When half-Heusler ZrPtSn is calculated with DFT (r2SCAN), the total magnetization per formula unit is 0.00 μ_B.

We ran r²SCAN+rVV10 on C49 zirconium disilicide and found that its total spin moment is 0.00 μB/formula unit.

When Cs4KNiO4 (P21/c) is calculated with r²SCAN+U (remark: the magnetic order is undecided), the magnetic moment is 0.00 μB/formula unit.

We ran HSEsol on trigonal Sc$_{8}$(CN$_{2}$)$_{3}$N$_{6}$ (P-31m) and found that its magnetic moment is 0.00 μB/formula unit.

When cubic Rb$_{2}$InPuO$_{6}$ (Fm-3m) is calculated with DFT (r2SCAN), the net moment is 0.00 μB/formula unit.

We ran r²SCAN+rVV10 on CsKAu2 (Pmmn) and found that its total magnetic moment per formula unit is 0.00 μB.

When tetragonal Nb$_{2}$ReB$_{2}$ (P4/mbm) is calculated with DFT (r2SCAN), the magnetic moment is 0.00 μB/formula unit.

When monoclinic Tl$_{4}$ZnNb$_{2}$O$_{8}$ (C2/m) is calculated with hybrid DFT (HSE06), the net moment is 0.00 μB/formula unit.

We ran DFT (r2SCAN) on monoclinic holmium pentaphosphide (P2$_{1}$/m) (remark: 4f moments left out) and found that its total magnetization per formula unit is 0.00 μ_B.

We ran hybrid DFT (HSE06) on Ag2CO3 (P21/m) and found that its total spin moment is 0.00 μB per formula unit.

We ran hybrid DFT (HSE06) on rhombohedral SrCa(CO$_{3}$)$_{2}$ (R-3) and found that its net magnetic moment is 0.00 μB per formula unit.

When Rb2SrWO5 (Cmcm) is calculated with DFT (PBEsol), the magnetic moment is 0.00 μB/formula unit.

When orthorhombic SrCaPd$_{2}$H$_{4}$ (Pmma) is calculated with DFT (r2SCAN), the magnetic moment per formula unit is 0.00 μB.

We ran DFT (r2SCAN) on orthorhombic TiW$_{4}$C$_{5}$ (Amm2) (remark: the magnetic order is undecided) and found that its net magnetisation is 0.85 μB per formula unit.

We ran DFT (LDA) on L12 TaRh$_{3}$ (Pm-3m) and found that its total spin moment per formula unit is 0.00 μB.

When CuHBr₂F (Pnma) is calculated with DFT (PBEsol), the magnetic moment per formula unit is 0.00 μB.

When tetragonal Fe$_{2}$Co$_{3}$Pt$_{3}$ (P4mm) is calculated with DFT (PBE) (remark: another spin order may be lower), the total spin moment per formula unit is 11.48 μB.

When hexagonal PtCo$_{7}$ (P-6m2) is calculated with DFT (PBEsol), the total spin moment per formula unit is 11.71 μB.

When cubic Co$_{3}$Fe (Pm-3m) is calculated with DFT (PBEsol), the total magnetic moment per formula unit is 7.3 μB.

We ran DFT (r2SCAN) on tetragonal Ho$_{5}$ZnSe$_{4}$ (I4/m) (remark: 4f moments left out) and found that its net magnetic moment is 0.00 μB/formula unit.

We ran DFT (r2SCAN) on La5Ni2As (P21/m) (remark: the magnetic order is undecided) and found that its total magnetic moment is 0.1 μB/formula unit.

When inverse Heusler Fe2CoSi (F-43m) is calculated with DFT (PBEsol), the magnetic moment per formula unit is 4.9 μB.

We ran WC on orthorhombic TiVO$_{4}$ (P2$_{1}$2$_{1}$2$_{1}$) and found that its net moment is 1.00 μB/formula unit.

When tetragonal Sc$_{6}$Co$_{4}$NiPd (I4/mmm) is calculated with DFT (r2SCAN) (remark: another spin order may be lower), the magnetic moment is 1.75 μB/formula unit.